Simulation summary

1. melt-quenched amorphous lanthanum hafnium oxynitride (La0.58Hf0.42O1.041N0.446): r²SCAN+rVV10 (remark: a learned potential made the glass) S_vib at T = 300 K 2.97 k_B per atom, zero point energy E_ZP 55.8 meV per atom
2. TiCrGaC [P63mc]: r2SCAN E_above_hull 80 meV per atom, E_coh per atom 5.13 eV/atom, electronic DOS g(E_F) 0.35 per eV per atom, bare Sommerfeld coefficient 3.28 mJ/(mol K²), ρ_calc 6.06 g/cm^3
3. Co3N [P6322], biaxial ε_∥ = -0.75%, (11-20) plane: PBEsol+DMFT Sommerfeld coefficient γ 40.68 mJ/(mol K²)
4. Ti3FeNi12 [P4/mmm]: r2SCAN E_above_hull 19 meV per atom, E_coh per atom 5.02 eV/atom, electronic DOS g(E_F) 0.27 per eV per atom, bare Sommerfeld coefficient 10.1 mJ/(mol K²), ρ_calc 8.33 g/cm^3
5. melt-quenched amorphous Se0.52Ge0.2Te0.18P0.1: r²SCAN+rVV10 (remark: a learned potential made the glass) S_vib at T = 300 K 4.92 k_B per atom, zero point energy E_ZP 28.2 meV per atom
6. Sr3PCl3 [Pm-3m]: PBEsol lowest optical-branch frequency at the BZ center (negative for an imaginary mode) 57.79 1/cm, average ε_∞ 4.429, mean linear expansion coefficient α at 300 K 12.13 ppm/°C, mode-averaged Grüneisen parameter at T = 300 K 1.032, constant-pressure heat capacity (Cp) at 300 K 169.40 J/(mol K), absolute entropy at 298.15 K 276.22 J/(mol K)
7. Zr6FeNi [Amm2]: r2SCAN E_above_hull 46 meV per atom, E_coh per atom 5.54 eV/atom, electronic DOS g(E_F) 1.02 per eV per atom, bare Sommerfeld coefficient 19.36 mJ/(mol K²), ρ_calc 6.84 g/cm^3
8. Ti3Ir3SiGe2 [P-62m]: PBEsol+DMFT Sommerfeld coefficient γ 23.940 mJ/(mol K²)